Simulation summary

* Ru4GeSi (space group P-6m2): r2SCAN (remark: another spin order may be lower) total magnetic moment per formula unit 2.33 μB
* Sc4IrPt6Ga6 (space group Im-3m): r2SCAN total spin moment 0.00 μB/formula unit
* Zr3Bi (space group Pm-3m): r2SCAN magnetic moment per formula unit 0.5 μB
* LiAuI4 (space group P21/c): HSE06+D3 magnetic moment 0.00 μB/formula unit
* ReCo3Si4 (space group R3): r2SCAN total magnetic moment 2.01 μB per formula unit
* Mn2S3O8 (space group C2/c): PBE+U net moment 0.00 μB/formula unit
* MnOs (space group Pm-3m): r2SCAN (remark: the magnetic order is undecided) net magnetic moment 3.03 μB per formula unit
* Na2BaRuO5 (space group I4/mcm): r2SCAN total magnetic moment 2.00 μB per formula unit
* CrRh2Te4 (space group C2/m): vdW-DF2 (remark: other calculations of this phase find no net moment) magnetic moment per formula unit 3.49 μB
* WVO4 (space group Pmn2_1): MVS (remark: another spin order may be lower) net moment 2.15 μB/formula unit
* Ru2TaIn (space group Fm-3m): r2SCAN magnetic moment per formula unit 0.00 μB
* Mg4ZrAu5 (space group P4/mmm): r2SCAN net moment 0.68 μB/formula unit
* LiAgGeO3 (space group P2_1): PBE M_tot per f.u. 0.00 μ_B
* Pb3TiO5 (space group P2_1): HSEsol net moment per formula unit 0.00 μB
* Mo3PbO8 (space group Immm): PBEsol (remark: another spin order may be lower) magnetic moment 2.00 μB per formula unit
* LaCu7O12 (space group Im-3): HSE06 magnetic moment 0.00 μB per formula unit